Formula; Symmetry; Case; Method; Result
orthorhombic SnSi2; No. 74; -2.25% equibiaxial strain in (001); r2SCAN; "a-axis length 3.964 angstrom; unit-cell edge length b 12.06 angstrom; lattice constant c 5.938 angstrom; crystal density 4.090 g/cm^3; mean nearest-neighbour distance 2.419 angstrom; shortest Sn nearest-neighbour distance 2.571 angstrom"
cubic BaPtGe; No. 198; -; HSE06; calculated band gap 0.00 eV
cubic Ca6LaTe8; No. 225; -; r2SCAN+rVV10; "electric field gradient Vzz at Ca -0.14 ×10²¹ V/m²; Ca-site field-gradient asymmetry parameter 0.85; Ca NQCC (absolute value) 0.140 MHz; highest-frequency Ca NQR line 0.028 MHz; electric field gradient Vzz at La 0.00 ×10²¹ V/m²"
rhombohedral SrI2; No. 166; ultrathin sheet, layer count 3; rVV10; cleavage energy 0.22 J m⁻²
trigonal Ti4Al2N; No. 164; (01-13) surface; r2SCAN; surface energy σ 1.84 J m⁻²
Ca2NdNbO6; Pc; -; r2SCAN; volume 13.4 Å^3/atom
fcc Co(111)/orthorhombic SrZnO2(001); -; -; r2SCAN+rVV10; "shortest film–substrate distance 1.97 angstrom; potential step due to the interface dipole 1.72 eV"
cubic Ni7Ir; No. 225; -; r2SCAN; "average Ni Bader charge 0.09 e; average Ir Bader charge -0.61 e"